formula & space group & theory & remark & result \\
\hline
cubic perovskite calcium metastannate & Pm-3m, #221 & DFT (LDA) & - & volume of the unit cell 63.21 Å³; number of formula units Z 1; volume per atom 12.64 Å³ \\
rhombohedral Y₃Sc₃Al₂N₈ & R3m, #160 & DFT (PBEsol) & - & volume of the unit cell (hexagonal axes) 557.1 Å³; number of atoms in the cell 48 \\
trigonal IrCoCu₂Al₆ & P3m1, #156 & DFT (PBEsol) & - & volume of the unit cell (10 atoms) 145.4 Å³ \\
orthorhombic Ge₃Sn₂C₃ & Fmm2, #42 & DFT (r2SCAN) & - & volume of the unit cell (32 atoms) 525.9 Å³ \\
tetragonal NiAlS₂ & I-42d, #122 & MACE-MPA-0 (machine-learned potential) & - & volume of the unit cell (Z = 4) 286.6 Å³ \\
rhombohedral tin(IV) oxide & R32, #155 & rigid-ion Morse (force field) & - & volume of the unit cell (hexagonal axes) 783.9 Å³; number of formula units Z 9 \\
Ga7Sb2As5 & R3m & DFT (LDA) & - & volume of the unit cell (hexagonal axes) 1008 Å³; number of atoms in the cell 42; volume per atom 24.01 Å³ \\
rhombohedral manganese monotelluride & R-3m, #166 & r2SCAN+rVV10 & - & volume of the unit cell (hexagonal axes, Z = 3) 146.0 Å³ \\
WSiC2 & R3m & MACE-MPA-0 (machine-learned potential) & - & volume of the unit cell (hexagonal axes) 138.0 Å³; number of formula units Z 3 \\
monoclinic K₂Ti₆O₁₂Se & C2/m, #12 & r2SCAN+rVV10 & - & volume of the unit cell (84 atoms) 1211 Å³ \\
monoclinic YZnIn₂ & C2/m, #12 & DFT (r2SCAN) & - & volume of the unit cell (Z = 2) 179.0 Å³ \\
orthorhombic CaMg & Imma, #74 & MEAM (force field) & - & volume of the unit cell (16 atoms) 502.6 Å³; volume per atom 31.41 Å³ \\
orthorhombic MgZn₃TeS₂Se & Amm2, #38 & optB88-vdW & - & volume of the unit cell (16 atoms) 382.1 Å³ \\
tetragonal HfTiWN₃ & I4mm, #107 & DFT (PBEsol) & - & volume of the unit cell (12 atoms) 124.3 Å³ \\
orthorhombic PdSeS & Pca2₁, #29 & PET-MAD-S 1.6 (machine-learned potential) & doubtful: it relaxed to a cell whose proportions differ from the given one's by over 8% & volume of the unit cell 253.1 Å³; number of atoms in the cell 12 \\
C15 CaPd₂ & - & DFT (PBE) & - & volume of the unit cell (24 atoms) 460.8 Å³ \\
triclinic Na₄P₂Se₆ & P1, #1 & r2SCAN+rVV10 & - & volume of the unit cell 304.3 Å³; number of formula units Z 1 \\
trigonal copper thiogallate & P3m1, #156 & DFT (PBEsol) & - & volume of the unit cell (4 atoms) 73.73 Å³ \\
La4NiSb5 & Cmcm & r2SCAN+rVV10 & - & volume of the unit cell (160 atoms) 5038 Å³ \\
tetragonal TiMoIr₃Co₃ & P-4m2, #115 & DFT (PBE) & - & volume of the unit cell (8 atoms) 105.4 Å³; volume per atom 13.18 Å³ \\
trigonal SnGe₁₁ & P3m1, #156 & PET-OMAD-S (machine-learned potential) & - & volume of the unit cell (12 atoms) 285.0 Å³ \\
monoclinic Sc₂ZrTiN₄ & P2/m, #10 & DFT (r2SCAN) & - & volume of the unit cell 88.32 Å³; number of formula units Z 1 \\
Te8S & C2 & r2SCAN+rVV10 & - & volume of the unit cell (Z = 2) 595.4 Å³ \\
TiPd6In & P4/mmm & DFT (r2SCAN) & - & volume of the unit cell (8 atoms) 122.9 Å³ \\
SnTiO2S2 & Cmmm & MACE-MPA-0 (machine-learned potential) & - & volume of the unit cell 192.6 Å³; number of formula units Z 2 \\
trigonal GeSi₇ & P3m1, #156 & GFN1-xTB (tight binding) & - & volume of the unit cell (8 atoms) 178.0 Å³; volume per atom 22.25 Å³ \\
ScSi2 & Cmcm & MACE-MPA-0 (machine-learned potential) & - & volume of the unit cell (12 atoms) 198.5 Å³ \\
cubic Hf₂GeN₄ & Fd-3m, #227 & DFT (r2SCAN) & - & volume of the unit cell 680.4 Å³; number of atoms in the cell 56 \\
orthorhombic Sr₅LaMg₆ & Immm, #71 & DFT (r2SCAN) & - & volume of the unit cell (Z = 2) 863.3 Å³ \\
Al5N2As3 & I-4m2 & hybrid DFT (HSE06) & - & volume of the unit cell 334.7 Å³; number of atoms in the cell 20 \\
tetragonal YHfCoGe₂ & I-4m2, #119 & MACE-MPA-0 (machine-learned potential) & - & volume of the unit cell (10 atoms) 186.2 Å³; volume per atom 18.62 Å³ \\
tetragonal Ti₂VMo₂ & I4/mmm, #139 & r2SCAN+rVV10 & - & volume of the unit cell (10 atoms) 154.5 Å³; volume per atom 15.45 Å³ \\